First-principles data

Q: What does DFT (r2SCAN) give for the Zr-Au-Al compound Zr₂Au₄Al₃ [No. 64]?
A: The volume is 17.8 Å³ per atom.

Q: What does BEEF-vdW give for TaPt₂S₅Te [No. 8]?
A: The volume is 22.6 Å³ per atom.

Q: What does MACE-MPA-0 (machine-learned potential) give for the Y-Cu-Au compound YCuAu₂ [No. 139]?
A: The volume is 19.6 Å³ per atom.

Task: estimate the BEEF-vdW result for Ti3Fe5RuSi3 [Imm2].
Answer: volume 11.9 Å³ per atom